Computed values

At the PBEsol+DMFT level, Ru3AlNi2 (P3m1, No. 156) shows a Sommerfeld coefficient γ of 13.566 mJ/(mol K²).
At the DFT-r2SCAN level, Sr4CaMn2O6S2 (P-4m2) shows an energy above hull (E_hull) of 93 meV/atom, a cohesive energy (E_coh) of 5.15 eV/atom, a DOS(EF) of 0.12 per eV per atom, a bare electronic specific heat coefficient γ of 4.3 mJ/(mol K²) and a density ρ of 4.36 g cm⁻³.
At the DFT-r2SCAN level, Sr8TlIn2 (C2/m, No. 12) shows an energy above hull (E_hull) of 0.0 meV/atom, a cohesive energy (E_coh) of 2.30 eV/atom, a DOS(EF) of 0.30 per eV per atom, a bare electronic specific heat coefficient γ of 7.7 mJ/(mol K²), a density ρ of 4.14 g cm⁻³ and a formation energy with SOC of -0.380 eV/atom.
At the r2SCAN+rVV10 level, CrGeOS (Amm2, No. 38) shows an energy above hull (E_hull) of 459 meV/atom, a cohesive energy (E_coh) of 4.31 eV/atom, a DOS(EF) of 0.51 per eV per atom, a bare electronic specific heat coefficient γ of 4.84 mJ/(mol K²) and a density ρ of 4.80 g cm⁻³.
At the PBEsol+DMFT level, Fe4RuIrAl6 (I4/mmm) shows a Sommerfeld coefficient γ of 58.12 mJ/(mol K²).
According to r2SCAN+rVV10, amorphous Ge18Te82 (remark: a learned potential made the glass) has a S_vib at T = 300 K of 5.97 k_B per atom and a vibrational zero-point energy of 18.5 meV/atom.
At the DFT-r2SCAN level, Y3MgCo8 (R3m, No. 160) shows an energy above hull (E_hull) of 50 meV/atom, a cohesive energy (E_coh) of 4.40 eV/atom, a DOS(EF) of 0.89 per eV per atom, a bare electronic specific heat coefficient γ of 25.1 mJ/(mol K²) and a density ρ of 7.03 g cm⁻³.
According to DFT-r2SCAN, eta-manganese(II) nitride (Mn3N2) (I4/mmm, No. 139) has an energy above hull (E_hull) of 0.0 meV/atom, a cohesive energy (E_coh) of 4.44 eV/atom, a DOS(EF) of 0.28 per eV per atom, a bare electronic specific heat coefficient γ of 3.30 mJ/(mol K²) and a density ρ of 6.05 g cm⁻³.
According to DFT-r2SCAN, Ca4CuIn (C2/c) has an energy above hull (E_hull) of 82 meV/atom, a cohesive energy (E_coh) of 2.65 eV/atom, a DOS(EF) of 0.61 per eV per atom, a bare electronic specific heat coefficient γ of 8.70 mJ/(mol K²) and a density ρ of 3.05 g cm⁻³.
At the DFT-r2SCAN level, V3Mo2Rh (P4/mmm, No. 123) shows an energy above hull (E_hull) of 41 meV/atom, a cohesive energy (E_coh) of 5.34 eV/atom, a DOS(EF) of 0.71 per eV per atom, a bare electronic specific heat coefficient γ of 10.02 mJ/(mol K²) and a density ρ of 8.80 g cm⁻³.
At the r2SCAN+DMFT at 600 K with a fixed double counting level, Ni3Pd2Cu3 (R-3m, No. 166) (double counting: fixed, bands: r2scan, kelvin: 600) shows a magnetic-ion character at the poorer band edge in DMFT, set to 0 if gapless or if a wide band determines the gap of 0.00 % and an electronic heat capacity coefficient by DMFT of 38.4 mJ/(mol K²).
According to DFT-r2SCAN, FeCr2Te4 (C2/m, No. 12) has an energy above hull (E_hull) of 52 meV/atom, a cohesive energy (E_coh) of 3.27 eV/atom, a DOS(EF) of 0.30 per eV per atom, a bare electronic specific heat coefficient γ of 4.97 mJ/(mol K²), a density ρ of 6.50 g cm⁻³ and a formation energy with SOC of -0.307 eV/atom.